With DFT-PBE, we obtain for TiV$_3$Mn$_4$As$_4$ in P$\bar{4}$3m a site magnetic moment (max.) of 1.55 Bohr magnetons, a net magnetization of 0.31 T and a modulus of the electron spin polarization P(E$_F$) of 48 %.